Simulation summary

orthorhombic niobium ruthenium oxide (NbRuO4) [Cmmm] / CHGNet 0.3.0 (machine-learned potential) / unit-cell volume 139.8 Å³ / number of atoms in the cell 12
rhombohedral palladium platinum selenide (PdPt2Se6) [R-3] / rVV10 / volume of the unit cell (hexagonal axes) 581.1 Å³ / number of atoms in the cell 27
karrooite (magnesium dititanate) [Cmcm] / rigid-ion Morse (force field) / cell volume 372.8 Å³ / number of atoms in the cell 32 / volume per atom 11.65 Å³
hexagonal lithium closo-decaborate [P6_422] / r²SCAN / cell volume V (Z = 3) 629.6 Å³
TaNb3Mo [P-1] / r²SCAN / volume of the conventional unit cell 175.1 Å³ / number of formula units Z 2
tetragonal cesium nickel chloride (Cs3Ni2Cl7) [I4/mmm] / PBE / cell volume V 671.0 Å³ / number of atoms in the cell 24 / volume per atom 27.96 Å³
orthorhombic chromium tantalum niobium oxide (Cr2TaNbO8) [C222] / PBE / cell volume V 294.0 Å³ / number of formula units Z 2 / volume per atom 12.25 Å³
Ag2CuPTe4 [I-42m] / HSEsol / conventional cell volume (Z = 2) 447.8 Å³
antifluorite Rb2Se [Fm-3m] / r2SCAN+rVV10 / unit cell volume 508.1 Å³ / number of formula units Z 4
trigonal indium gold copper antimonide (InAuCuSb) [P3m1] / r²SCAN / volume of the unit cell 82.78 Å³ / number of atoms in the cell 4
orthorhombic SnSi2C3 [Imm2] / PET-MAD-S 1.6 (machine-learned potential) / unit cell volume 144.9 Å³ / number of formula units Z 2 / volume per atom 12.07 Å³
monoclinic CBi [P2_1/c] / r2SCAN+rVV10 / unit cell volume 700.5 Å³ / number of formula units Z 16
Mg2ScZn6 [P6/mmm] / SevenNet-l3i5 (machine-learned potential) / unit-cell volume (9 atoms) 156.2 Å³
tetragonal tungsten disilicide / vdW-DF2 / unit-cell volume (6 atoms) 86.82 Å³
tetragonal Be5Se4I2 [P-4m2] / r2SCAN+rVV10 / cell volume (Z = 1) 227.3 Å³
monoclinic yttrium bismuth niobium oxide (Y12Bi3NbO28) [C2/m] / r2SCANh / conventional cell volume (88 atoms) 1192 Å³
monoclinic zinc tantalate [C2] / MACE-MPA-0 (machine-learned potential) / conventional cell volume 232.1 Å³ / number of formula units Z 2
cubic strontium zirconium niobium oxide (Sr2ZrNbO6) [Fm-3m] / vdW-DF3-opt2 / cell volume 548.0 Å³ / number of formula units Z 4 / volume per atom 13.70 Å³
SrCaMg2 [P4/mmm] / r²SCAN / volume of the unit cell 136.6 Å³ / number of formula units Z 1
cubic lithium hafnium nitride (LiHf6N8) [Fm-3m] / r²SCAN / volume of the conventional unit cell (60 atoms) 701.4 Å³
trigonal hafnium niobium oxide (Hf2NbO6) [P-3m1] / PBEsol / unit cell volume (9 atoms) 93.65 Å³
tetragonal intermetallic TiCuAl2 [P4/mmm] / PBE / unit cell volume 59.03 Å³ / number of atoms in the cell 4
hexagonal intermetallic ThNi3Zn2 [P6/mmm] / r²SCAN / unit cell volume (Z = 1) 89.76 Å³
rhombohedral potassium copper indium chloride (K2CuInCl6) [R3] / rev-vdW-DF2 / unit cell volume (hexagonal axes, Z = 3) 795.9 Å³
orthorhombic silver(II) fluoride / rev-vdW-DF2 / volume of the conventional unit cell (Z = 4) 169.2 Å³ / volume per atom 14.10 Å³
rhombohedral intermetallic Ca2NiCu [R3m] / MACE-MPA-0 (machine-learned potential) / unit cell volume (hexagonal axes, 12 atoms) 317.3 Å³
rhombohedral yttrium zirconium oxide (Y4Zr3O12) [R3] / r²SCAN / unit cell volume (hexagonal axes, 57 atoms) 744.4 Å³ / volume per atom 13.06 Å³
Sr4O3F2 [C2/m] / PET-OMAD-S (machine-learned potential) / unit cell volume (Z = 2) 334.1 Å³
triclinic manganese platinum oxide (MnPtO4) [P-1] / r2SCAN+rVV10 / cell volume (6 atoms) 65.87 Å³
ScInGaAlAs4 [Pm] / PET-OMAD-S (machine-learned potential) / unit cell volume 202.7 Å³ / number of formula units Z 1 / volume per atom 25.34 Å³
tetragonal yttrium scandium indium nitride (YSc2InN) [P4/mmm] / r²SCAN / unit cell volume (Z = 1) 96.65 Å³
cubic intermetallic FeIn4 [Im-3m] / optB86b-vdW / unit cell volume (10 atoms) 231.5 Å³